{"compound": "BaCaMo2O8", "space_group": "I-4", "method": "PBEsol+U", "remark": "doubtful", "me* [mₑ]": 2.19}
{"compound": "Cs3KAu2P2", "space_group": "Pm", "system": "using the Cs3KAg2P2 cell parameters", "method": "SOGGA11", "remark": "doubtful", "average electronic part of the relative permittivity": 6.644, "mean long-wavelength refractive index": 2.578}
{"compound": "alpha-germanium selenide", "system": "temperature: 300, carriers: holes, doping: 19", "method": "r2SCAN meta-GGA", "polar optical phonon (POP) fraction of intrinsic hole scattering at 300 K [%]": 90, "1/τ_POP (holes, pure crystal, 300 K) [per ps]": 52.3}
{"compound": "TlBa2Cr2F11", "space_group": "I4/mmm", "method": "r2SCAN+U", "zz component of the Cr electric-field-gradient tensor in its principal axis system [×10²¹ V/m²]": 0.67, "ηQ(Cr)": 0.00, "Cr quadrupolar coupling constant CQ (absolute value) [MHz]": 2.44, "highest pure quadrupole resonance frequency of chromium [MHz]": 1.22}
{"compound": "CsRbAuTl2In4", "space_group": "P4/nmm", "method": "r2SCAN+rVV10", "V/N [Å³/atom]": 31.8}
{"compound": "La2CuIn", "space_group": "Fm-3m", "method": "r2SCAN meta-GGA", "ε2^inter(0.5 eV)": 39, "ε2^inter(0.75 eV)": 67, "ε2^inter(1 eV)": 35, "ε2^inter(1.25 eV)": 28, "ε2^inter(1.5 eV)": 25, "ε2^inter(2 eV)": 19}
{"compound": "Y2PtGeSi", "space_group": "C2/m", "method": "r2SCAN meta-GGA", "second-order elastic constant C44 [GPa]": 62.6, "second-order elastic constant C55 [GPa]": 50.8, "second-order elastic constant C66 [GPa]": 63.9, "second-order elastic constant C15 [GPa]": 2.4, "second-order elastic constant C25 [GPa]": 8.7, "second-order elastic constant C35 [GPa]": 21.4}
{"compound": "lanthanum tantalum oxynitride (LaTaON2)", "space_group": "Fmmm", "system": "(110) facet, outermost layer ON, subsurface La2Ta2N2, from the bulk band edges", "method": "r2SCAN meta-GGA", "surface IP [eV]": 4.70}